First-principles data

* PaY3K4S8 (R-3m, rhombohedral): r²SCAN+rVV10 cell volume (hexagonal axes) 1230 Å³, number of atoms in the cell 48, volume per atom 25.63 Å³
* Fe3TiV2P6O24 (P1, triclinic): r²SCAN+U cell volume 432.4 Å³, number of formula units Z 1, volume per atom 12.01 Å³
* distrontium cuprate (Immm, orthorhombic): PBE cell volume (12 atoms) 179.5 Å³, volume per atom 14.96 Å³
* α-zirconium: r²SCAN cell volume 47.02 Å³, number of atoms in the cell 2
* RuPd (R-3m): r²SCAN cell volume (hexagonal axes) 84.82 Å³, number of atoms in the cell 6
* Os2HfP2 (P-3m1, trigonal): r²SCAN cell volume (Z = 1) 78.85 Å³, volume per atom 15.77 Å³
* cesium nitrate (Pnma, orthorhombic): r²SCAN+rVV10 cell volume (40 atoms) 677.2 Å³
* Bi2Ni3S2 (C2/m, monoclinic): r²SCAN cell volume 515.2 Å³, number of atoms in the cell 28
* Al3NPAs (Imm2, orthorhombic): LDA cell volume 200.3 Å³, number of formula units Z 2
* Pt3Rh (P4/mmm, tetragonal): r²SCAN cell volume (Z = 1) 59.63 Å³
* MgBa2SeO6 (Fm-3m, cubic): r²SCAN cell volume 504.9 Å³, number of atoms in the cell 40
* A15 niobium-tin: r²SCAN cell volume 149.2 Å³, number of atoms in the cell 8